Crystal & Space group & Functional & Volume of the conventional unit cell [Å³] & Number of formula units Z & Volume per atom [Å³] \\
\hline
cubic BAs & F-43m & PW91 & 111.9 & 4 & 13.99 \\